Computed values

Crystal & Space group & Theory & Result \\
\hline
V2WSi6 & C222, orthorhombic & PET-OMat-S (machine-learned potential) & cell volume 235.7 Å³; number of atoms in the cell 18; volume per atom 13.10 Å³ \\
Bi2Ge2O7 & C2/m, monoclinic & SevenNet-l3i5 (machine-learned potential) & cell volume 340.8 Å³; number of atoms in the cell 22 \\
La6As5Se & C2/m, monoclinic & DFT-r2SCAN & cell volume 709.2 Å³; number of atoms in the cell 24 \\
BiGa2BO6 & C2/c, monoclinic & DFT-r2SCAN & cell volume (40 atoms) 483.2 Å³; volume per atom 12.08 Å³ \\
rutile (TiO2) & - & DFT-PBEsol & cell volume (Z = 2) 61.76 Å³; volume per atom 10.29 Å³ \\
KRbLaYS4 & P2/m, monoclinic & DFT-PBEsol & cell volume (8 atoms) 220.1 Å³ \\
SnSi3 & P3m1, trigonal & SevenNet-0 (machine-learned potential) & cell volume 94.23 Å³; number of atoms in the cell 4 \\
Cs2S2 & Pbam, orthorhombic & r2SCAN+rVV10 & cell volume (Z = 2) 269.4 Å³ \\